DFT results

When hexagonal BeNi3U2 (P63/mmc, No. 194) is calculated with r2SCAN meta-GGA, the unit cell volume (12 atoms) is 166.9 Å³.

When orthorhombic Tl3F5 (Pnma, No. 62) is calculated with r2SCAN meta-GGA, the unit cell volume (32 atoms) is 561.3 Å³ and the volume per atom is 17.54 Å³.

When tetragonal Ga2CdSiAs4 (I-42m, No. 121) is calculated with r2SCAN meta-GGA, the unit cell volume (16 atoms) is 373.9 Å³ and the volume per atom is 23.37 Å³.

When triclinic Ca10N4SeS3 (P1, No. 1) is calculated with PET-OMAD-S (machine-learned potential), the unit cell volume (18 atoms) is 367.0 Å³.

We ran r2SCAN meta-GGA on trigonal Hf2BBi2 (P-3m1, No. 164) and found that its unit cell volume (5 atoms) is 119.3 Å³ and its volume per atom is 23.86 Å³.

We ran HISS on CdZrGeO5 (C2/c) and found that its unit cell volume is 453.7 Å³ and its number of atoms in the cell is 32.

When monoclinic Ba2N2I (C2/c, No. 15) is calculated with DFT (PBEsol), the unit cell volume (Z = 4) is 519.0 Å³.

We ran PET-OMAD-S (machine-learned potential) on Pt2InP (Pmn21) and found that its unit cell volume (Z = 2) is 134.4 Å³ and its volume per atom is 16.80 Å³.

We ran r2SCAN meta-GGA on triclinic Zn2SiGeP3Sb (P1, No. 1) and found that its unit cell volume (8 atoms) is 170.3 Å³ and its volume per atom is 21.29 Å³.

When Sm3AlC (Pm-3m) is calculated with r2SCAN meta-GGA, the unit cell volume is 126.2 Å³ and the number of formula units Z is 1.

When BaFe2O4 (I-4) is calculated with r2SCAN+U, the unit cell volume is 241.9 Å³, the number of atoms in the cell is 14 and the volume per atom is 17.28 Å³.

We ran DFT (PBE) on orthorhombic Co10YLa (Pmmm, No. 47) and found that its unit cell volume is 169.9 Å³ and its number of atoms in the cell is 12.

When SnSi2 (P3m1) is calculated with DFT (PBE), the unit cell volume is 300.5 Å³ and the number of atoms in the cell is 12.

We ran SevenNet-l3i5 (machine-learned potential) on monoclinic Pb4STe3 (Pm, No. 6) and found that its unit cell volume (8 atoms) is 270.3 Å³.

When orthorhombic La2GeSi (Pmc21, No. 26) is calculated with HSEsol+SOC, the unit cell volume (8 atoms) is 204.5 Å³ and the volume per atom is 25.56 Å³.

We ran DFT-LDA on Cd5S3Se2 (R3m) and found that its unit cell volume (hexagonal axes) is 761.7 Å³ and its number of atoms in the cell is 30.

We ran GFN1-xTB (tight binding) on rhombohedral Ti3HfC3N (R3m, No. 160) and found that its unit cell volume (hexagonal axes) is 242.4 Å³, its number of formula units Z is 3 and its volume per atom is 10.10 Å³.

We ran r2SCAN-L on tetragonal Ta2ZrTiGe2 (I4mm, No. 107) and found that its unit cell volume is 215.9 Å³, its number of formula units Z is 2 and its volume per atom is 17.99 Å³.

When TiMoN2 (P4/mmm) is calculated with PET-OMAD-S (machine-learned potential), the unit cell volume is 38.29 Å³, the number of atoms in the cell is 4 and the volume per atom is 9.572 Å³.

When monoclinic AgSc3N (C2/c, No. 15) is calculated with r2SCAN meta-GGA, the unit cell volume (Z = 4) is 342.8 Å³.

When monoclinic RhBi4Ge5O18 (Pm, No. 6) is calculated with r2SCAN meta-GGA, the unit cell volume is 415.5 Å³ and the number of formula units Z is 1.

When monoclinic HgAg2GeTe2Se2 (C2, No. 5) is calculated with r2SCAN+rVV10, the unit cell volume is 454.9 Å³ and the number of atoms in the cell is 16.

When Ba4As2S (Fd-3m) is calculated with PBEsol+D3(BJ), the unit cell volume (Z = 8) is 2289 Å³.

We ran r2SCAN+rVV10 on Na3ScCl6 (P21/c) and found that its unit cell volume (Z = 2) is 454.2 Å³.